Computed values

formula, space group, case, functional, remark, result
orthorhombic Sn3PtTa2, No. 51, -, r2SCAN meta-GGA, the magnetic order is undecided, largest atomic moment 0.22 μB; magnetisation 0.01 T; size of the spin polarisation at Fermi level 17 %; lead of parallel spins over the best other order 0.0 meV per magnetic atom
wolframite-type TaGaO4, -, -, r2SCAN meta-GGA, -, specific heat at 300 K 0.355 J/(g K)
orthorhombic SnAg6Te4, No. 42, -, r2SCAN+rVV10, -, shear modulus 13.0 GPa; Young's modulus 36.1 GPa; Poisson ratio 0.38; density 7.69 g/cm³; hydrostatic bulk modulus 50.6 GPa; universal anisotropy index 0.22
monoclinic Ba2VB2O6, No. 12, for T = 300 K, r2SCAN+U, -, lattice thermal conductivity 3.0 W/(m K); isotopically pure lattice thermal conductivity 3.0 W/(m K); lattice thermal conductivity in 100 nm grains 2.4 W/(m K); lattice thermal diffusivity 1.3 mm²/s; isochoric heat capacity 2.26 MJ/(m³ K); heat capacity weighted anharmonic linewidth percent of frequency 2.7